Simulation summary

Within r2SCAN meta-GGA, LaRh4Be6 (P-6m2, No. 187) is found to have a cell volume (Z = 1) of 141.2 Å³. Zr4Li (C2/m, No. 12) was studied in r2SCAN meta-GGA, where its cell volume equals 215.9 Å³, its number of formula units Z equals 2 and its volume per atom equals 21.59 Å³. erbium dichloride (R3m, No. 160) was studied in r2SCAN+D4, where its cell volume (hexagonal axes) equals 224.7 Å³ and its number of formula units Z equals 3. NaTl2Sn (Fm-3m, No. 225) was studied in r2SCAN meta-GGA, where its cell volume equals 447.5 Å³ and its number of formula units Z equals 4.